DFT results

Ba<sub>2</sub>Ir<sub>3</sub>O<sub>9</sub> (I23), dilute Sr impurity
functional: r²SCAN
remark: it replaces Ba
solution enthalpy at the solid solubility limit: 0.29 eV
solute misfit volume: -2.0 Å³ per solute atom

Ni2GeSi (P21/m), dilute Sn solute
functional: r²SCAN
remark: it replaces Ge
solution enthalpy at the solid solubility limit: 0.60 eV
solute misfit volume: 6.6 Å³ per solute atom

MoCoB (Pnma), dilute Si impurity
functional: r²SCAN
remark: it replaces B
solution enthalpy at the solid solubility limit: 0.68 eV
solute misfit volume: 7.2 Å³ per solute atom

Zr2Si (I4/mcm), dilute C solute on Si's site
functional: r²SCAN
solution enthalpy at the solid solubility limit: 2.40 eV
solute misfit volume: -10.5 Å³ per solute atom

B1 YAs, dilute Al impurity
functional: r²SCAN
remark: it replaces Y
solution enthalpy at the solid solubility limit: 1.72 eV
solute misfit volume: -10.6 Å³ per solute atom

tetragonal FeSi<sub>2</sub>, dilute Ga impurity
functional: r²SCAN
remark: it replaces Si
solution enthalpy at the solid solubility limit: 0.03 eV
solute misfit volume: 2.6 Å³ per solute atom

PrPdZn (P-62m), dilute Si impurity
functional: r²SCAN
remark: it replaces Zn
solution enthalpy at the solid solubility limit: 0.47 eV
solute misfit volume: -1.8 Å³ per solute atom

Ta<sub>4</sub>C<sub>3</sub>N (Pm-3m), dilute Ag impurity
functional: r²SCAN
remark: it replaces Ta
solution enthalpy at the solid solubility limit: 2.94 eV
solute misfit volume: 3.7 Å³ per solute atom

Y<sub>3</sub>Rh<sub>2</sub>Si<sub>3</sub> (Cmcm), dilute Fe impurity
functional: r²SCAN
remark: it replaces Rh
solution enthalpy at the solid solubility limit: 0.18 eV
solute misfit volume: -0.8 Å³ per solute atom
solute magnetic moment: 2.5 μ_B

211 MAX phase Cr<sub>2</sub>AlC, dilute W impurity
functional: r²SCAN
remark: it replaces Cr
solution enthalpy at the solid solubility limit: 0.55 eV
solute misfit volume: 5.1 Å³ per solute atom

NaCl-type ScSe, dilute Mn impurity
functional: r²SCAN
remark: it replaces Se
solution enthalpy at the solid solubility limit: 0.62 eV
solute misfit volume: 7.4 Å³ per solute atom

PtGe2 (Pnnm), dilute B solute on Ge's site
functional: r²SCAN
solution enthalpy at the solid solubility limit: 1.87 eV
solute misfit volume: -3.9 Å³ per solute atom

Sr<sub>2</sub>CuMnO<sub>3</sub>S (P4/nmm), dilute Zr impurity
functional: r²SCAN
remark: it replaces Mn
solution enthalpy at the solid solubility limit: 0.68 eV
solute misfit volume: 16.0 Å³ per solute atom

Ti<sub>3</sub>Cu<sub>3</sub>O (Fd-3m), dilute Si impurity
functional: r²SCAN
remark: it replaces Cu
solution enthalpy at the solid solubility limit: 0.11 eV
solute misfit volume: -0.9 Å³ per solute atom

ε-TaN (P-62m), dilute Al impurity
functional: r²SCAN
remark: it replaces Ta
solution enthalpy at the solid solubility limit: 2.14 eV
solute misfit volume: -3.5 Å³ per solute atom

MoGe<sub>2</sub> (Pnma), dilute Ru impurity
functional: r²SCAN
remark: it replaces Mo
solution enthalpy at the solid solubility limit: 0.80 eV
solute misfit volume: -1.6 Å³ per solute atom

TiN, dilute S impurity
functional: r²SCAN
remark: it replaces N
solution enthalpy at the solid solubility limit: 2.58 eV
solute misfit volume: 11.2 Å³ per solute atom

Ta<sub>5</sub>B<sub>6</sub> (Cmmm), dilute Cu impurity
functional: r²SCAN
remark: it replaces B
solution enthalpy at the solid solubility limit: 1.47 eV
solute misfit volume: 7.5 Å³ per solute atom

HoMn4Al8 (I4/mmm), dilute Sr solute
functional: r²SCAN
remark: it replaces Ho
solution enthalpy at the solid solubility limit: 0.74 eV
solute misfit volume: 10.7 Å³ per solute atom

WC-type MoN (P-6m2), dilute Mo-site Ti
functional: r²SCAN
solution enthalpy at the solid solubility limit: -0.79 eV
solute misfit volume: -1.5 Å³ per solute atom

α-Ta<sub>5</sub>Si<sub>3</sub> (I4/mcm), dilute Sb impurity
functional: r²SCAN
remark: it replaces Si
solution enthalpy at the solid solubility limit: 0.54 eV
solute misfit volume: 8.0 Å³ per solute atom

TiPt<sub>8</sub> (I4/mmm), dilute Ba impurity
functional: r²SCAN
remark: it replaces Ti
solution enthalpy at the solid solubility limit: 4.83 eV
solute misfit volume: 17.2 Å³ per solute atom

TiW7 (P4/mmm), dilute Cu solute
functional: r²SCAN
remark: it replaces W
solution enthalpy at the solid solubility limit: 1.76 eV
solute misfit volume: -2.2 Å³ per solute atom

Mn<sub>2</sub>Co<sub>2</sub>Al<sub>7</sub> (C2/m), dilute Ru impurity
functional: r²SCAN
remark: it replaces Co
solution enthalpy at the solid solubility limit: 0.31 eV
solute misfit volume: 4.9 Å³ per solute atom
solute magnetic moment: 0.1 μ_B

Ti<sub>3</sub>Rh<sub>2</sub>In<sub>3</sub> (P-62m), dilute Si impurity
functional: r²SCAN
remark: it replaces Rh
solution enthalpy at the solid solubility limit: 1.06 eV
solute misfit volume: 0.0 Å³ per solute atom

orthorhombic PtSi, dilute Sb impurity
functional: r²SCAN
remark: it replaces Si
solution enthalpy at the solid solubility limit: 1.61 eV
solute misfit volume: 10.2 Å³ per solute atom

Y<sub>2</sub>BiO<sub>2</sub> (I4/mmm), dilute Si impurity
functional: r²SCAN
remark: it replaces Bi
solution enthalpy at the solid solubility limit: 1.18 eV
solute misfit volume: -4.7 Å³ per solute atom

ZrPtSi (Pnma), dilute As impurity
functional: r²SCAN
remark: it replaces Si
solution enthalpy at the solid solubility limit: 0.35 eV
solute misfit volume: 2.7 Å³ per solute atom